First-principles data

r2SCAN shifted to the HSE06 gap predicts that Cd5(BO3)3F (Cm, #8) has an absorption threshold for vertical transitions at α = 1 μm⁻¹ of 4.46 eV, a calculated energy difference ΔE (absorption onset minus band gap) of 1.07 eV, an absorption threshold for vertical transitions at α = 10 μm⁻¹ of 5.51 eV, an α_direct at λ = 589 nm of 0.00 per μm and a theoretical maximum power conversion efficiency of a 0.5 μm thick solar cell from direct absorption of 0.1 %. r2SCAN+rVV10 gives palladium (111) [Fm-3m]/bismuth oxide (010) [P21/c], lattice match 3 a closest atomic contact across the interface of 2.09 angstrom and an interfacial dipole of 1.48 eV. DFT (r2SCAN) gives Ba16WGe16Si15 (R3, #146) a crystallographic density D_x of 5.11 g/cm³, an E_compound − E_competing phases of 117 meV atom⁻¹ and a crystal binding energy relative to isolated atoms of 4.03 eV/atom. DFT (r2SCAN) gives SrCa14Mg (P4/mmm, #123) an average Bader volume of Sr of 34.4 Å³, an average Bader volume of Ca of 41.2 Å³ and an average Bader volume of Mg of 66.7 Å³. PBEsol with the coupling to phonons predicts that Ti6O (P-31c, #163) has an electronic heat capacity coefficient γ_el of 15.27 mJ/(mol K²). DFT (r2SCAN) predicts that TiCoNi (P-3m1, #164) has a number of electrons in occupied 3d states per Ti atom of 3.0, an occupied Ti 3d band centre relative to E_F of -2.46 eV, a number of electrons in occupied 3d states per Co atom of 7.8, an occupied Co 3d band centre relative to E_F of -2.48 eV, a number of electrons in occupied 3d states per Ni atom of 8.8 and an occupied Ni 3d band centre relative to E_F of -2.35 eV. DFT (r2SCAN) predicts that Ba6Zn4N3 (P-3) (no spin) has a crystallographic density D_x of 5.14 g/cm³, a crystal binding energy relative to isolated atoms of 2.93 eV/atom and an electronic density of states at the Fermi level N(E_F) of 0.364 per eV per atom. r2SCAN with HSE06 band edges gives a platinum dopant on a lanthanum site in hexagonal La2O3 (in the growth limit that most favours this defect) (remark: further charges may be stable) a defect formation energy at the valence band maximum (q = 0) of 2.00 eV, a defect formation energy at the valence band maximum (q = -1) of 3.73 eV and a defect formation energy at the valence band maximum (q = -2) of 7.58 eV. r2SCAN+U gives SrVSiO5 (C2/c) an average electron effective mass of 2.10 m0. DFT (r2SCAN) gives an oxygen interstitial in Cu5Ge2 (Cmcm, #63) a lattice volume expansion due to a single oxygen interstitial of 12.0 Å³ and a net cell magnetic moment change ΔM for one added O atom of 0.00 μB. DFT (r2SCAN) gives Ca2Pd3PtSn4 (P-4m2, #115) a D(E_F) of 0.41 per eV per atom. r2SCAN+rVV10 gives (C6H8N2)(C6Br2F4) (P-1, #2) an effective mass of holes at an angle of 7° to [111] of 2.9 m0, an effective mass of holes at an angle of 16° to [11−1] of 6.1 m0 and an effective mass of holes at an angle of 20° to [1−10] of 11 m0.